1. glassy Al₂₅Hf₁₂.₅O₆₂.₅, nickel on the aluminum site (NiAl), mean over sites: hybrid DFT (HSE06) (remark: this method missed its lab check; a learned potential made the glass; often inside a band) vertical (Franck–Condon) -1 → -2 transition level above the VBM 6.34 eV, vertical charge transition level below the CBM, charge -1 to -2 -0.61 eV
2. glassy Hf₁₆.₆₇Si₁₆.₆₇O₆₆.₆₇, calcium on the hafnium site (CaHf), mean over sites: hybrid DFT (HSE06) (remark: this method missed its lab check; a learned potential made the glass; only 3 of 6 sites gave a value) vertical (Franck–Condon) -2 → -1 transition level above the VBM 0.53 eV, vertical charge transition level below the CBM, charge -2 to -1 5.41 eV
3. glassy Zr₃₃.₃₃O₆₆.₆₇, hydrogen interstitial defect (Hᵢ), mean over sites: hybrid DFT (HSE06) (remark: this method missed its lab check; a learned potential made the glass) vertical (Franck–Condon) -1 → 0 transition level above the VBM 0.35 eV, vertical charge transition level below the CBM, charge -1 to 0 4.86 eV